DFT-r2SCAN run on Li6Gd2UN6 [P-31m] finished: Gd quadrupolar coupling magnitude = 404 MHz, maximum gadolinium nuclear quadrupole resonance (NQR) frequency = 202 MHz, principal EFG component Vzz at the N site = -0.73 ×10²¹ V/m², EFG asymmetry parameter η at the N site = 0.74, N quadrupolar coupling magnitude = 0.363 MHz, maximum nitrogen nuclear quadrupole resonance (NQR) frequency = 0.339 MHz
DFT-r2SCAN run on CuZnAl [Imm2] finished: Zn quadrupolar coupling magnitude = 8.83 MHz, maximum zinc nuclear quadrupole resonance (NQR) frequency = 2.47 MHz, principal EFG component Vzz at the Al site = -1.29 ×10²¹ V/m², EFG asymmetry parameter η at the Al site = 0.39, Al quadrupolar coupling magnitude = 4.56 MHz, maximum aluminum nuclear quadrupole resonance (NQR) frequency = 1.33 MHz
DFT-r2SCAN run on NaSr3Be3(BO3)3F4 [R3m] finished: Sr quadrupolar coupling magnitude = 16.3 MHz, maximum strontium nuclear quadrupole resonance (NQR) frequency = 2.63 MHz, principal EFG component Vzz at the Be site = 0.77 ×10²¹ V/m², EFG asymmetry parameter η at the Be site = 0.01, Be quadrupolar coupling magnitude = 0.991 MHz, maximum beryllium nuclear quadrupole resonance (NQR) frequency = 0.496 MHz
DFT-r2SCAN run on TiTaGeC [P6_3mc] finished: Ta quadrupolar coupling magnitude = 216 MHz, maximum tantalum nuclear quadrupole resonance (NQR) frequency = 46.3 MHz, principal EFG component Vzz at the Ge site = -17.5 ×10²¹ V/m², EFG asymmetry parameter η at the Ge site = 0.00, Ge quadrupolar coupling magnitude = 82.8 MHz, maximum germanium nuclear quadrupole resonance (NQR) frequency = 13.8 MHz
DFT-r2SCAN run on ScZr2Pd [I4/mmm] finished: Pd quadrupolar coupling magnitude = 80.1 MHz, maximum palladium nuclear quadrupole resonance (NQR) frequency = 24.0 MHz
r2SCAN+rVV10 run on KMnSbSe3 [P2_1/m] finished: Mn quadrupolar coupling magnitude = 5.78 MHz, maximum manganese nuclear quadrupole resonance (NQR) frequency = 1.62 MHz, principal EFG component Vzz at the Sb site = -13.7 ×10²¹ V/m², EFG asymmetry parameter η at the Sb site = 0.08, Sb quadrupolar coupling magnitude = 180 MHz, maximum antimony nuclear quadrupole resonance (NQR) frequency = 54.0 MHz
DFT-r2SCAN run on BaSbO2F [Cmcm] finished: Sb quadrupolar coupling magnitude = 455 MHz, maximum antimony nuclear quadrupole resonance (NQR) frequency = 135 MHz, principal EFG component Vzz at the O site = 6.88 ×10²¹ V/m², EFG asymmetry parameter η at the O site = 0.60, O quadrupolar coupling magnitude = 4.26 MHz, maximum oxygen nuclear quadrupole resonance (NQR) frequency = 1.20 MHz
DFT-r2SCAN run on ZnIn4Ga [I422] finished: In quadrupolar coupling magnitude = 26.5 MHz, maximum indium nuclear quadrupole resonance (NQR) frequency = 4.23 MHz, principal EFG component Vzz at the Ga site = -0.82 ×10²¹ V/m², EFG asymmetry parameter η at the Ga site = 0.00, Ga quadrupolar coupling magnitude = 3.39 MHz, maximum gallium nuclear quadrupole resonance (NQR) frequency = 1.69 MHz